DFT results

Formula	Space group	Case	Functional	Result
sapphire (Al2O3)	-	Si–Si complex (Si_{Al}–Si_{Al})	HSE06	M_tot (q = +2) 0 μ_B; M_tot (q = -2) 0 μ_B
4H-SiC	P63mc	S on C's site next to interstitial C	HSE06	M_tot (q = +1) 1 μ_B
monoclinic Ga2O3	-	Ge–Be complex (Ge_{Ga}–Be_{Ga})	HSE06	M_tot (q = +1) 1 μ_B; M_tot (q = 0) 0 μ_B